DFT results

We ran LDA on a LiSrZnF₆(112̄0) slab (space group P312, #149) (5.1 Å film) and found that its DOS near EF (about ±0.2 eV) is 1.138 states/eV per atom.
When Hf₂PbC MAX phase is calculated with r²SCAN, the r2SCAN electron-phonon resistivity at 300 K in the lowest-resistivity direction is 12.30 uOhm cm.
When InGa3N4 (space group R3m) is calculated with r²SCAN, the V/N is 12.4 Å³/atom.
We ran r²SCAN on ZrNb₂Mo₂ (space group Cmcm, #63) and found that its shear modulus G is 40.9 GPa, its Young's modulus is 114 GPa, its Poisson's ratio (μ) is 0.39, its ρ_calc is 8.77 g cm⁻³, its bulk modulus under hydrostatic loading is 172 GPa and its universal anisotropy index A^U is 2.7.
When La₂OSe₂ (space group P2₁/c, #14) (at 600 K) is calculated with r²SCAN, the cubic anharmonicity of the forces at classical thermal amplitudes as a percentage of the harmonic term is 23, the four-phonon percentage of the total scattering rate of heat-carrying phonons is 9 and the percent of lattice heat conduction due to interband phonon tunneling is 23.
When Ca₂LaO₃ (space group P3̄m1, #164) is calculated with PBEsol+U, the DOS near EF (about ±0.2 eV) is 0.214 states/eV per atom.
We ran PBEsol on Ga₂AlN₃ (space group P3m1, #156) and found that its lowest zone-center optical phonon frequency (negative if imaginary) is 121.5 cm-1, its average κL at 300 K is 129.4 W/m·K, its phonon thermal conductivity perpendicular to the c-axis at 300 K is 146.2 W/m·K, its phonon thermal conductivity along the c-axis at 300 K is 95.83 W/m·K and its average lattice thermal conductivity of the isotopically pure crystal at 300 K is 143.6 W/m·K.
We ran r²SCAN on NaPtUS₃ (space group Cmcm, #63) and found that its 5d-projected electron count per Pt site in the occupied bands is 8.9, its mean energy of the filled platinum 5d states measured from the valence band edge is -2.52 eV, its 6d-projected electron count per U site in the occupied bands is 2.7, its 5f-projected electron count per U site in the occupied bands is 2.9, its mean energy of the filled uranium 5f states measured from the valence band edge is -0.98 eV and its 3p-projected electron count per S site in the occupied bands is 4.4.
We ran r²SCAN+rVV10 on Ca2LaSb2 (space group P-3m1) and found that its interband contribution to ε2 at 3 eV is 8.1 and its interband contribution to ε2 at 5 eV is 7.4.
When La2PtCuAu (space group P21/m) is calculated with r²SCAN, the width of the energy range where the principal components of Re ε differ in sign is 0.00 eV and the interband ε2 averaged over 800–2500 nm is 40.
When CrMnSb2 (space group P-3m1) is calculated with r²SCAN, the lightness in the CIE L*a*b* color space is 73, the a* (CIELAB colour) is -1, the CIE b* is 0.00 and the C*ab is 1.
When WMoMn2P4 (space group P-6m2) is calculated with r²SCAN (remark: metallic, and in good metals electrons carry most of the heat), the B/G is 1.28, the longitudinal sound velocity is 6.32 km/s, the transverse sound velocity is 3.91 km/s, the average elastic wave velocity vm is 4.31 km/s, the Debye temp. is 533 K and the minimum phonon thermal conductivity is 1.4 W/m·K.
When BaMgHfSe₄ (space group P4/nbm, #125) is calculated with PET-OMAD-S+D3(BJ) (machine-learned potential), the isotropic shear modulus μ (Hill approximation) is 11.18 GPa, the isotropic Young's modulus in the Voigt–Reuss–Hill (VRH) scheme is 29.64 GPa, the second-order elastic constant C11 is 56.09 GPa, the second-order elastic constant C12 is 8.48 GPa, the second-order elastic constant C13 is 13.42 GPa and the second-order elastic constant C33 is 75.43 GPa.
When FePdCl6 (space group C2/c) is calculated with r²SCAN+U+rVV10, the E above hull is 10 meV/atom and the ρ_calc is 3.39 g cm⁻³.
When BiMgIO₆ (space group P312, #149) (at 600 K) is calculated with r²SCAN, the phonon frequency below which 50% of the heat is carried is 63 cm-1 and the phonon frequency below which 90% of the heat is carried is 421 cm-1.
When La₁₅GdO₂₄ (space group C2, #5) is calculated with r²SCAN, the VB effective density of states at 300 K is 2.2e+20 per cm³, the E(VB) − E(VB−1) in the spin channel of the valence-band maximum is 0.01 eV and the energy offset to the valence-band maximum of the other spin channel is 0.01 eV.
When TlMnTeO6 (space group P312) is calculated with r²SCAN, the partial DOS of Tl 6s states at EF per eV and Tl atom is 0.83, the partial DOS of Tl 6p states at EF per eV and Tl atom is 0.012, the partial DOS of Mn 3d states at EF per eV and Mn atom is 0.25, the partial DOS of Te 5s states at EF per eV and Te atom is 0.012, the partial DOS of Te 5p states at EF per eV and Te atom is 0.029 and the partial DOS of O 2p states at EF per eV and O atom is 0.11.
We ran r²SCAN+rVV10 on Tl₃CmCl₆ (space group P2₁/c, #14) and found that its 3p-projected electron count per Cl site in the occupied bands is 5.4 and its mean energy of the filled chlorine 3p states measured from the valence band edge is -1.96 eV.
When Mn₅S₆ (space group C2/m, #12) is calculated with r²SCAN, the ΔHf is -1.00 eV atom⁻¹.
When SnAs (space group I4mm, #107) is calculated with r²SCAN+rVV10, the shear modulus G is 35.9 GPa, the Young's modulus is 90.0 GPa, the Poisson's ratio (μ) is 0.25, the ρ_calc is 6.55 g cm⁻³, the bulk modulus under hydrostatic loading is 56.1 GPa and the universal anisotropy index A^U is 1.6.
We ran MACE-MPA-0+D3(BJ) (machine-learned potential) on BiSb3P4Se4 (space group P1) and found that its incompressibility is 21 GPa.
When a dilute Sr solute in L10 MnIr is calculated with r²SCAN (remark: it replaces Mn), the dissolution enthalpy under solute-saturated conditions is 4.03 eV and the ΔV is 16.5 Å³ per solute atom.
When a Mg₂In₃Sn₃(001) slab (space group Pmmm, #47) (MgIn-terminated, with InSn beneath and, on the other side, terminated by 2 Sn, with MgIn beneath) is calculated with r²SCAN, the surface energy averaged over both terminations is 0.52 J m-2 and the average isotropic surface stress (positive = tensile) is 1.5 N/m.
When Ru₂Al₃ (space group I4/mmm, #139) is calculated with r²SCAN, the electrical resistivity along the a axis at 300 K is 6.4 uOhm cm and the ρ (I ∥ c) at 300 K is 21 uOhm cm.